Simulation summary

zincblende MgSe; a thermal average over PBEsol's bands (fitted to HSE06's, with spin-orbit coupling); hole transport effective mass m*σ from HSE06 bands: 1.378 m₀
LiAl3SiAs2 (P3m1), carriers: holes; a thermal average over PBEsol's bands (fitted to HSE06's, with spin-orbit coupling); hole transport effective mass m*σ from HSE06 bands: 0.433 m₀